Calculated properties

compound; space group; functional; volume [Å³ per atom]
F2 S1 Se1 Tl6; P1; r2SCAN+rVV10; 26.7
Bi2 Cu1 O6 Pd1; P2_1/c; r2SCAN+U; 12.7
Co2 La9 Pb3; P-3m1; r2SCAN meta-GGA; 31.1
Bi1 Ga1 Ni5; P4/mmm; r2SCAN meta-GGA; 13.4